Simulation summary

| Compound | Symmetry | Functional | r2SCAN λep at a hole doping of 0.05 h⁺/atom | Logarithmic average phonon frequency ω_log at 0.05 holes per atom in r2SCAN [meV] | r2SCAN superconducting transition temperature from anisotropic theory with 0.05 holes per atom [K] | r2SCAN-calculated critical temperature for superconductivity at a hole doping level of 0.05 per atom [K] |
|---|---|---|---|---|---|---|
| orthorhombic AgPS | Pnma, #62 | r²SCAN | 0.272 | 10.0 | 0.0 | 0.0 |